Simulation summary

At the r²SCAN level, Pt6RhV (P4/mmm) shows a plasma frequency of 4.16 eV, a rms Fermi velocity of 2.74 ×10⁵ m/s, a resistivity times mean free path of 8.80 ×10⁻¹⁶ Ω m², a lowest plasma frequency of 3.29 eV, a highest plasma frequency of 4.53 eV and a resistivity times mean free path along best axis of 7.66 ×10⁻¹⁶ Ω m².
According to r²SCAN, Zn2Ag8Ca (C2/m) has an absorption of a small sphere in water (400 to 700 nm) of 19 μm²/μm³ and an absorption of a small sphere in water (700 to 1350 nm) of 3.0 μm²/μm³.
At the r²SCAN level, a (140)-oriented surface of Pt8K2P (Amm2) shows a work function of 4.18 eV.
At the r2SCAN+rVV10 with HSE06 band edges level, a Se vacancy in CdHg2Te2Se (Cmc2_1) (remark: further charges may be stable) shows a transition level above valence band (+2/0) of 0.18 eV and a transition level below conduction band (+2/0) of 0.30 eV.
According to r²SCAN, thallium magnesium trifluoride fluoroperovskite has a calculated least direct gap with spin-orbit coupling of 4.47 eV.
According to r2SCAN+rVV10, SnYOSe2 (P4/nmm) (remark: metallic, and in good metals electrons carry most of the heat) has a bulk over shear modulus of 1.96, a longitudinal sound speed of 4.08 km/s, a transverse sound speed of 2.25 km/s, a mean sound speed of 2.51 km/s, a Debye temperature of 266 K and a minimum lattice thermal conductivity of 0.60 W/(m K).
According to r2SCAN+rVV10, Nd2Br3 (C2/m) has a formation energy of -1.79 eV/atom.
At the r2SCAN+rVV10 level, Sn2TaO6 (C2) shows a density of 7.58 g/cm³, an energy above competing phases of 59 meV/atom and a cohesive energy of 5.91 eV/atom.
According to r2SCAN+rVV10 shifted to the HSE06 gap, HfCsPS5 (P-1) has a refractive index at 589 nm (at 15° from a) of 2.20, a refractive index at 589 nm (at 23° from c) of 2.34 and a refractive index at 589 nm (nearly perpendicular to the ac plane) of 2.40.
According to HSE, TcCuCl6 (C2/m) has a calculated least direct gap of 2.15 eV.
At the r2SCAN+rVV10 level, RbWOBr4 (C2) shows a magnetic moment of 0.00 μB/atom.
At the r²SCAN level, SrAgC2O6 (C2/c) shows a field gradient Vzz (Ag) of 3.82 ×10²¹ V/m², a field gradient's asymmetry (Ag) of 0.72, a field gradient Vzz (Sr) of -6.47 ×10²¹ V/m², a field gradient's asymmetry (Sr) of 0.63, a quadrupole coupling size (Sr) of 47.8 MHz and a highest NQR line (Sr) of 7.70 MHz.